DFT results

We ran r²SCAN on RbNbMoO6 (P41) and found that its conventional cell volume is 571.7 Å³ and its number of atoms in the cell is 36.

When In2Mg2Te5 (#164) is calculated with r2SCAN+rVV10, the unit cell volume is 290.5 Å³, the number of atoms in the cell is 9 and the volume per atom is 32.28 Å³.

When Zn2CdSTe2 (#44) is calculated with HSE06, the unit cell volume (Z = 2) is 332.4 Å³.

We ran PET-OMAD-S (machine-learned potential) on Zn2Cd2Be3Te7 (#160) and found that its volume of the unit cell (hexagonal axes, Z = 3) is 1137 Å³ and its volume per atom is 27.07 Å³.

When VHfN2F2 (#6) is calculated with PET-OMat-S (machine-learned potential), the unit cell volume (Z = 1) is 74.09 Å³ and the volume per atom is 12.35 Å³.

When Cu3As (Cmcm) is calculated with r²SCAN, the volume of the conventional unit cell is 229.0 Å³ and the number of formula units Z is 4.

When C4HAs5 (P21/c) is calculated with PET-OMAD-S+D3(BJ) (machine-learned potential), the cell volume is 606.2 Å³ and the number of formula units Z is 4.

When Cd3Sb2 (#224) is calculated with r²SCAN, the unit cell volume is 309.3 Å³, the number of atoms in the cell is 10 and the volume per atom is 30.93 Å³.